DFT results

r²SCAN gives LiInF4 [Pbcn] a heat of formation of -2.95 eV/atom.

HSE06 predicts that O47 Sn24 [Amm2, No. 38] (no spin) has a heat of formation of -1.65 eV/atom.